Simulation summary

| formula | space group | case | functional | result |
|---|---|---|---|---|
| In2LaPd4Sr | P-6m2 | - | DFT-r2SCAN | elastic constant C11 130 GPa; elastic constant C12 65.6 GPa; elastic constant C13 37.2 GPa; elastic constant C33 73.7 GPa; elastic constant C44 23.6 GPa |
| AsCdPSi | Cc | C_As | r2SCAN with HSE06 band edges | acceptor level (0/-1) above E_v 0.02 eV; acceptor level (0/-1) below E_c 1.79 eV |